Calculated properties

| compound | symmetry | method | result |
|---|---|---|---|
| CdAg₂SiSe₂Te₂ | C2 | LDA | unit cell volume (Z = 2) 428.9 Å³ |
| GaInAg₂Te₄ | I4̄2m | r²SCAN | conventional cell volume 517.2 Å³; number of atoms in the cell 16 |
| LiCaAg2P2 | P-3m1 | r²SCAN | unit cell volume 108.5 Å³; number of atoms in the cell 6; volume per atom 18.09 Å³ |
| Mo | I4/mmm | r2SCAN+rVV10 | volume of the conventional unit cell 31.89 Å³; number of atoms in the cell 2; volume per atom 15.94 Å³ |